Simulation summary

Calculations on zabuyelite (Li$_2$CO$_3$) (C2/c) with MS2 yield a unit cell volume (Z = 4) of 231.1 Å³.
Calculations on tetragonal Ag$_2$MgSnSe$_4$ (I$\bar{4}$) with r2SCAN+rVV10 yield a unit-cell volume of 431.4 Å³ and a number of formula units Z of 2.
Calculations on monoclinic Ga$_3$BNP$_3$ (Cm) with MACE-MPA-0 (machine-learned potential) yield a volume of the unit cell (16 atoms) of 260.6 Å³.
With PET-OMat-S (machine-learned potential), we obtain for CoNiIr2 (P4/mmm) a volume of the conventional unit cell of 50.95 Å³, a number of formula units Z of 1 and a volume per atom of 12.74 Å³.
With SevenNet-l3i5 (machine-learned potential), we obtain for rhombohedral Cs$_2$RbNa$_3$As$_2$ (R$\bar{3}$m) a unit cell volume (hexagonal axes) of 971.0 Å³, a number of atoms in the cell of 24 and a volume per atom of 40.46 Å³.
Calculations on Cu2MnTi3Se8 (R-3m) with DFT-r2SCAN yield a cell volume (hexagonal axes, 42 atoms) of 877.4 Å³ and a volume per atom of 20.89 Å³.
Calculations on tetragonal CdIr$_2$Ga$_2$ (P4/mbm) with DFT-r2SCAN yield a unit cell volume (10 atoms) of 154.5 Å³.
Calculations on cubic Cu$_7$P (Fm$\bar{3}$m) with GFN1-xTB (tight binding) yield a unit cell volume (32 atoms) of 437.2 Å³ and a volume per atom of 13.66 Å³.
Calculations on cubic FeGaGe (F$\bar{4}$3m) with rSCAN (remark: doubtful: a missing or small moment may come from starting with too little spin, or none) yield a cell volume V of 176.7 Å³ and a number of atoms in the cell of 12.
Calculations on Pb4CdSe2STe2 (Cm) with DFT-PBEsol yield a unit cell volume of 1134 Å³, a number of formula units Z of 4 and a volume per atom of 28.36 Å³.
Calculations on Cu4Be3Zn (P4/mmm) with DFT-r2SCAN yield a unit-cell volume (8 atoms) of 82.16 Å³ and a volume per atom of 10.27 Å³.
Calculations on monoclinic Ni$_4$PtO$_6$ (P2/m) with r2SCAN+rVV10 yield a volume of the conventional unit cell of 109.7 Å³, a number of atoms in the cell of 11 and a volume per atom of 9.970 Å³.